| formula | space group | system | functional | result | measured |
|---|---|---|---|---|---|
| NbC (niobium(IV) carbide) | P6₃/mmc, #194 | nonmagnetic calculation | r2SCAN | E_f -0.6 eV per atom | NbC (Fm-3m): formation enthalpy -138.9 kJ/mol (298 K) |
| Ca₂TaVO₆ | P1̄, #2 | - | r²SCAN+U shifted to the HSE06 gap | n(589 nm) at 28° from the a axis 2.14; principal refractive index at 589 nm (28° from b) 2.15; index of refraction along c at a wavelength of 589 nm 2.49 | - |